DFT results

formula & method & remark & mean number of nearest neighbours & formation energy per atom (E_form) [eV per atom] \\
\hline
a-Sb–Se (22 at.% Sb and 78 at.% Se) & r2SCAN+rVV10 & a learned potential made the glass & 2.32 & -0.0469 \\